DFT results

LiHfF5 (space group C2/c)
functional: DFT-r2SCAN
unit cell volume (28 atoms): 355.6 Å³

orthorhombic ordered In$_{0.5}$Al$_{0.5}$P (space group Pmn2$_{1}$)
functional: DFT-r2SCAN
volume of the conventional unit cell (16 atoms): 367.4 Å³

monoclinic Ge1 O4 Sn1 (space group P2$_{1}$/c)
functional: r2SCAN+D3(BJ)-ATM
unit cell volume: 126.9 Å³
number of formula units Z: 2

tetragonal O1 Pt4 S3 (space group I-42m)
functional: PET-OMAD-S (machine-learned potential)
unit-cell volume (16 atoms): 267.4 Å³
volume per atom: 16.71 Å³

trigonal Ag1 Sc1 Te2 (space group P-3m1)
functional: PET-OMAD-S+D3(BJ) (machine-learned potential)
unit cell volume (4 atoms): 95.49 Å³

Sc3NbO (space group Pm-3m)
functional: DFT-r2SCAN
volume of the conventional unit cell (5 atoms): 86.85 Å³

cubic Ag2 Ge1 Li1 (space group Fm-3m)
functional: DFT-r2SCAN
volume of the unit cell (16 atoms): 257.2 Å³

tetragonal Co2 Mn1 Ni4 Pd1 (space group P-4m2)
functional: PET-OMat-S (machine-learned potential)
cell volume: 92.83 Å³
number of atoms in the cell: 8